Calculated properties

## BeS2Zn [P3m1]
DFT-PBEsol results
cell volume V (Z = 1): 66.57 Å³